Simulation summary

| formula | symmetry | theory | remark | frequency-doubling coefficient d14 [pm/V] |
|---|---|---|---|---|
| In₃AlP₄ | P4̄3m | r2SCAN | signs depend on the cell's orientation | 46.1 |